Computed values

[r²SCAN+rVV10] cubic Ba3Mo4O12 [Im-3m]: mass per unit volume = 6.51 g/cm^3, energy above the lowest-energy combination of other phases = 39 meV/atom, crystal binding energy relative to isolated atoms = 6.03 eV per atom, electronic density of states at the Fermi level N(E_F) = 0.14 per eV per atom